DFT results

NiN4H6O4 [C2/m], at 2 GPa
functional: HSE06+BSE
energy of the lowest optically active exciton: 2.430 eV